First-principles data

Within r2SCAN+rVV10, BiOI [R-3m] is found to have a unit cell volume (hexagonal axes) of 457.4 Å³, a number of atoms in the cell of 18 and a volume per atom of 25.41 Å³.